First-principles data

Q: What does r2SCAN+rVV10 give for GaSbTe2 [No. 62]?
A: The magnetic moment is 0.00 μB per formula unit.

Task: estimate the r2SCAN+rVV10 result for Cu2Se3 [No. 10].
Answer: magnetic moment 0.00 μB per formula unit

Q: What does DFT (PBEsol) give for KCdScTe3 [No. 63]?
A: The magnetic moment is 0.00 μB per formula unit.

Q: What does r2SCAN+rVV10 give for Pd2VMo2Se10 [No. 164] (remark: another spin order may be lower)?
A: The magnetic moment is 1.19 μB per formula unit.

Q: What does r2SCAN0 give for Cs2SrCl4 [No. 139]?
A: The magnetic moment is 0.00 μB per formula unit.

Task: estimate the r2SCAN meta-GGA result for CeB2C2 [No. 55].
Answer: magnetic moment 0.00 μB per formula unit

Q: What does r2SCAN meta-GGA give for SrPd2Bi2 [No. 139]?
A: The magnetic moment is 0.00 μB per formula unit.

Task: estimate the r2SCAN meta-GGA result for Sc3MgNi2Si4 [Cm].
Answer: magnetic moment 0.29 μB per formula unit